DFT results

| Formula | Symmetry | System | Functional | Result |
|---|---|---|---|---|
| MgAg3Zn2 | Cmmm | - | r²SCAN | bulk elastic modulus 92 GPa |
| CrF₈In₂Sr | P1̄ | - | r²SCAN+U | magnetization M 0.3 μ_B/atom |
| BeCu₂Se₄Si | I4̄2m | nitrogen-for-selenium substitution, at the defect's most favorable μ limit | r²SCAN with HSE06 band edges | ΔE_f(q = 0) with the Fermi energy at the VBM 2.57 eV; ΔE_f(q = -1) with the Fermi energy at the VBM 2.65 eV |
| Pt₃SbSn₂ | Cmcm | - | r²SCAN | 5s orbital population per Sb atom (occupied states) 1.7; antimony 5s band centre (filled states only, Fermi level at zero) -10.02 eV; 5p orbital population per Sb atom (occupied states) 3.2; antimony 5p band centre (filled states only, Fermi level at zero) -4.30 eV |